Within PET-OMat-S (machine-learned potential), Ti4Ru3Cu [Pmmm] (remark: without LO-TO splitting) is found to have a highest zone-center phonon of 287 cm-1.

Ca2ZrF8 [I-42m] was studied in r2SCAN meta-GGA (remark: has imaginary modes; without LO-TO splitting), where its highest zone-center phonon equals 595 cm-1.

Within HSE06 hybrid DFT, Mg4YSc3Ir2 [Amm2] (-0.75% biaxial strain in the (010) plane) is found to have an energy relative to the unstrained cell of 0.610 meV/atom and a mean in-plane stress, positive in tension of -0.601 GPa.

Mg3Ag12Al [#123] was studied in r2SCAN meta-GGA, where its resistivity times mean free path along worst axis equals 11.1 ×10⁻¹⁶ Ω m².